{"compound": "Pb5S5SnTe", "space_group": "P3m1, #156", "system": "(11-20) in-plane biaxial strain of -1%", "method": "M06-SX", "computed energy gap [eV]": 0.27}
{"compound": "MoRuTi3", "space_group": "Cmcm, #63", "method": "DFT (r2SCAN)", "computed energy gap [eV]": 0.00}